Simulation summary

| compound | space group | functional | calculated absorption onset relative to the band gap [eV] | energy at which direct absorption first reaches 10 per micrometre [eV] | optical absorption coefficient for vertical transitions at a wavelength of 589 nm [per μm] | ideal solar cell efficiency for a 0.5 μm thick absorber with direct absorption only [%] |
|---|---|---|---|---|---|---|
| Ac$_{2}$SiI$_{2}$ | R-3m, #166 | r²SCAN+rVV10 shifted to the HSE06 gap | 0.00 | 0.86 | 18 | 26.5 |